According to r²SCAN+rVV10, AsOF in Pna21 has an average Bader charge of As of 1.93 e, an average Bader charge of O of -1.21 e and an average Bader charge of F of -0.72 e.

According to r²SCAN+rVV10, CeCl3F in C2/m has an electric field gradient (EFG) V_zz at cerium nuclei of -11.8 ×10²¹ V/m², an EFG asymmetry (Ce) of 0.75, an electric field gradient (EFG) V_zz at fluorine nuclei of 3.82 ×10²¹ V/m² and an EFG asymmetry (F) of 0.23.

At the r²SCAN level, Zn3Au8 in C2/m shows a perceptual lightness L* of 89, a redness (a*) of 2, a colour coordinate b* of 16 and a chroma C* of 16.

At the HSE06 level, In2Sr3O5Se in P4/mmm shows an average volume per atom of 17.4 Å^3/atom.

According to r²SCAN, Zn5AuPt6 in Immm has a perceptual lightness L* of 80, a redness (a*) of 0.00, a colour coordinate b* of 4 and a chroma C* of 4.

At the r²SCAN level, Pt3Ni4V in I4/mmm shows an average V spin magnetic moment within the atomic sphere of 1.01 Bohr magnetons.

At the r²SCAN+rVV10 level, monoclinic ZrTe3 (001) on top of orthorhombic CaPtO3 (010) shows a shortest nearest-neighbor distance across the interface of 3.18 Å and a dipole-induced potential shift at the interface of 3.22 eV.

At the HSE06 level, LaYTe3 in Pnma shows a theoretical minimum vertical gap between the valence and conduction bands of 0.69 eV, a theoretical band gap including spin-orbit coupling of 0.40 eV and a theoretical minimum direct band gap with spin-orbit coupling of 0.40 eV.

At the r²SCAN level, a neutral Mn-on-S antisite (MnS) in manganese(II) fluorosulfate in P-3 (33-atom cell) shows a theoretical largest gap near E_F of 1.160 eV and a theoretical energy gap between occupied and unoccupied states of 0.000 eV.

At the PBEsol level, WMo5Nb4Ta2 in Cm shows a heat of formation of -0.09 eV per atom.

According to r²SCAN, Hf2Ir3Zn2 in C2/m has an average interband contribution to Im(ε) in the 800–2500 nm range of 23.

According to r²SCAN, Al5Pd2 in C2/c has a C11 of 205 GPa, a C12 of 67.7 GPa, a C13 of 98.7 GPa, a C22 of 215 GPa, a C23 of 79.5 GPa and a C33 of 206 GPa.

According to HSE06 + spin-orbit coupling, electrons in the conduction band of SnZr3O8 in I-42m has a maximum PF/τ at room temperature of 15 ×10¹⁰ W/(m K² s), a maximum PF/τ at 600 K of 33 ×10¹⁰ W/(m K² s) and a maximum PF/τ at 900 K of 41 ×10¹⁰ W/(m K² s).

At the r²SCAN level, Ni4Pd5Ag in P4/mmm shows a ρ × λ (worst axis) of 14.1 ×10⁻¹⁶ Ω m² and a current spin polarization of 47 %.

According to HSE03, a slab model of the (110) surface of Au2MnMg (about 9 Å thick, with Zn for the outermost Mg) has a maximum site-projected spin moment of 4.621 Bohr magnetons.

According to r²SCAN, digallium trisulfide in Imm2 (at 600 K) has a lattice thermal conductivity κ_L of an individual 100 nm crystallite along the a axis of 6.7 W m⁻¹ K⁻¹, a phonon thermal conductivity in the b direction inside one 100 nm grain of 3.0 W m⁻¹ K⁻¹ and a c-axis lattice thermal conductivity of a single 100 nm grain of 2.5 W m⁻¹ K⁻¹.